DFT results

Co2GaF7 (P63/mmc); r2SCAN+U; formation energy: -2.35 eV atom⁻¹